Calculated properties

compound & space group & case & theory & remark & result \\
\hline
PaTh$_3$C$_4$ & No. 139 & - & DFT (PBEsol) & - & magnetic moment per atom 0.00 μB per atom \\
corundum (alumina) & - & electrons as charge carriers & r2SCAN with spin–orbit coupling & - & max. power factor/τ (T = 300 K) 2.6 ×10¹⁰ W/(m K² s); max. power factor/τ (T = 600 K) 7.3 ×10¹⁰ W/(m K² s); max. power factor/τ (T = 900 K) 13 ×10¹⁰ W/(m K² s) \\
Bi$_2$AlLiRb$_2$ & No. 72 & mobile holes (h⁺) & r2SCAN with spin–orbit coupling & The undoped crystal's own electrons and holes change the coefficient by 10 μV/K or more up to 10¹⁸ per cm³ at 600 K and up to 10¹⁹ at 900 K, and the second set's often at heavier doping and lower temperature too. Those values hang on the gap, and on giving electrons and holes the same relaxation time. r2SCAN usually makes a gap too narrow. HSE06 gives these bands a gap of 0.55 eV & max. power factor/τ (T = 300 K) 5.6 ×10¹⁰ W/(m K² s); max. power factor/τ (T = 600 K) 9.3 ×10¹⁰ W/(m K² s); max. power factor/τ (T = 900 K) 13 ×10¹⁰ W/(m K² s) \\
CrGaAg$_2$O$_4$ & No. 164 & - & hybrid DFT (HSE06) & - & size of the largest magnetic moment inside any chromium atomic sphere 2.47 μB \\
KSbOSe & No. 9 & - & hybrid DFT (HSE06) & - & computed electronic band gap 2.46 eV \\
rubidium calcium bromide & No. 62 & at 300 kelvin & r2SCAN+rVV10 & - & κ$_{lat}$ 0.65 W/m·K; κ$_{lat}$ without phonon-isotope scattering 0.66 W/m·K; lattice thermal conductivity at a grain size of 100 nm 0.62 W/m·K; lattice thermal diffusivity 0.55 mm²/s; volumetric specific heat at constant volume 1.18 MJ/(m³ K); anharmonic phonon linewidth as a percentage of phonon frequency (weighted by heat capacity) 6.9 \\
Nb$_3$ICl$_7$ & No. 156 & - & r2SCAN+rVV10 & - & average atomic basin volume of niobium from Bader analysis 13.6 Å^3; average atomic basin volume of iodine from Bader analysis 35.2 Å^3; average atomic basin volume of chlorine from Bader analysis 27.3 Å^3 \\
LaRhPdGa2 & I-4m2 & - & DFT (r2SCAN) & - & plasma energy ħω_p 4.56 eV; RMS Fermi velocity 5.04 ×10⁵ m/s; ρ·λ 13.6 ×10⁻¹⁶ Ω m²; min. plasma freq. 3.70 eV; max. plasma freq. 5.92 eV; ρλ along the most favorable axis 8.85 ×10⁻¹⁶ Ω m² \\
LiZnPSe4 & I-4 & at 300 K & r2SCAN+rVV10 & - & phononic part of the thermal conductivity for heat flow along the crystallographic a axis 2.4 W/m·K; κ$_{lat}$ (b axis) 2.4 W/m·K; c-axis lattice thermal conductivity 3.0 W/m·K \\
AlTiFe$_2$ & No. 225 & j: 1.0, double counting: fixed, bands: pbesol, kelvin: 600 & PBEsol+DMFT at 600 K with J = 1 eV and a fixed double counting & - & smaller of the magnetic-ion shares of the valence and conduction band edge states in DMFT, taken as 0 when no gap exists or a wide band sets it 0.00 % \\
InSeO₃Cl & P2₁/m & - & DFT (PBEsol) & - & computed electronic band gap 2.59 eV \\
In$_x$Al$_{1-x}$As (x = 0.75)/AlSb heterostructure, coherently strained to (001)-oriented In$_{0.75}$Al$_{0.25}$As & - & - & HSE06 with spin–orbit coupling & - & ΔE$_c$ (AlSb relative to In$_{0.75}$Al$_{0.25}$As) 0.884 eV; ΔE$_v$ (In$_{0.75}$Al$_{0.25}$As relative to AlSb) -0.491 eV; computed band gap E$_g$ of In$_{0.75}$Al$_{0.25}$As 0.851 eV; computed band gap E$_g$ of AlSb 1.24 eV \\
Ni$_2$La$_3$P$_2$N$_3$ & No. 139 & - & DFT (r2SCAN) & - & shear modulus 83.6 GPa; Young's modulus 212 GPa; Poisson's ratio 0.27; mass per unit volume 6.85 g/cm³; bulk modulus (K) 151 GPa; universal anisotropy factor A$_U$ 0.08 \\
AlGa$_2$N$_3$ & No. 44 & - & DFT (r2SCAN) & - & pressure shift rate of the highest-frequency vibrational mode 4.9 cm-1/GPa; γ$_i$ of the highest-frequency mode 1.39; minimum of −∂ln ω$_i$/∂ln V over modes with ω$_i$ ≥ 50 cm-1 0.03; elastic bulk modulus 201 GPa \\
Al$_{20}$V$_2$La & No. 227 & - & DFT (r2SCAN) & - & Re(ε) at 633 nm -14; ε$_2$ at 633 nm 25 \\
MnTi2GeO6 & R3 & - & r2SCAN+U & - & mass per unit volume 4.53 g/cm³; energy above the convex hull of competing phases 142 meV atom⁻¹ \\
Sc3PtZn3Si2 & P-62m & - & DFT (r2SCAN) & - & single-crystal elastic constant C11 176 GPa; single-crystal elastic constant C12 48.5 GPa; single-crystal elastic constant C13 104 GPa; single-crystal elastic constant C33 162 GPa; single-crystal elastic constant C44 83.7 GPa \\
monoclinic copper germanium sulfide & - & mobile holes (h⁺) & HSE06 with spin–orbit coupling & - & thermoelectric power at 300 K and a carrier density of 1e+18 cm⁻³ 526 uV/K; thermoelectric power at 300 K and a carrier density of 1e+19 cm⁻³ 331 uV/K; thermoelectric power at 300 K and a carrier density of 1e+20 cm⁻³ 159 uV/K; thermoelectric power at 300 K and a carrier density of 1e+21 cm⁻³ 64 uV/K \\
Ag$_2$CO$_2$Br$_2$ & No. 12 & - & r2SCAN+rVV10 shifted to the HSE06 gap & - & energy at which direct absorption first reaches 1 per micrometre 3.04 eV; computed blueshift of the absorption onset from the bandgap 0.03 eV; energy at which direct absorption first reaches 10 per micrometre 5.05 eV; 589 nm absorption coefficient due to k-conserving transitions 0.00 per μm; maximum theoretical PV efficiency for a 0.5-micrometer-thick absorber (direct absorption only) 4.0 % \\
ordered CuAlTe₀.₅Se₀.₅S & P1, No. 1 & - & r2SCAN+D3(BJ)-ATM & - & electron band mass 0.24 m₀ \\
Ni$_3$Mn & No. 65 & - & DFT (r2SCAN) & - & plasma energy ħω_p 6.25 eV; RMS Fermi velocity 4.98 ×10⁵ m/s; ρ·λ 7.21 ×10⁻¹⁶ Ω m²; min. plasma freq. 5.99 eV; max. plasma freq. 6.66 eV; ρλ along the most favorable axis 5.91 ×10⁻¹⁶ Ω m² \\
barium tetragermanate & No. 150 & $\mathrm{Al_{Ge}}$ center, Wyck. 1a, frac. coords. 0 0 0 & r2SCAN with HSE06 band edges & - & PL FWHM (300 K, electron capture, initial charge 0) 0.72 eV \\
In$_3$AuRh$_2$Y$_3$ & No. 189 & - & DFT (r2SCAN) & - & D(E$_F$) with spin-orbit interaction 0.71 per eV per atom \\
Fd-3m YIr2(111) on C2/m CuNbO3(021) & - & - & r2SCAN+rVV10 with HSE06 band edges & this method failed a lab check: a barrier's change between two metals on one substrate & n-type SBH 0.398 eV; p-type SBH 1.84 eV \\